DFT results

Calculations on NbV3O10 in Pm with HSE06+D3 yield a cell volume (Z = 1) of 167.8 Å³.
Calculations on Cs$_2$Pb$_2$I$_2$Cl$_3$Br in Amm2 with DFT (PBEsol) yield a cell volume of 772.8 Å³, a number of formula units Z of 2 and a volume per atom of 38.64 Å³.
Calculations on Fe$_3$Co$_3$Pt in I4mm with r2SCAN meta-GGA yield a cell volume of 169.2 Å³ and a number of atoms in the cell of 14.
Calculations on Ga$_4$P$_3$As in P3m1 with HSE06 hybrid DFT yield a cell volume of 168.1 Å³, a number of atoms in the cell of 8 and a volume per atom of 21.01 Å³.
With r2SCAN meta-GGA, we obtain for MgTiPd4 in Cmmm a cell volume (Z = 2) of 183.4 Å³.
With SOGGA, we obtain for AgInSeS in I2$_1$2$_1$2$_1$ a cell volume (16 atoms) of 402.2 Å³.
Calculations on Li4SnSiAs4 in Amm2 with DFT (PBEsol) yield a cell volume (20 atoms) of 412.1 Å³ and a volume per atom of 20.61 Å³.
Calculations on Y3Ir in Pnma with DFT (PBEsol) yield a cell volume (Z = 4) of 416.0 Å³.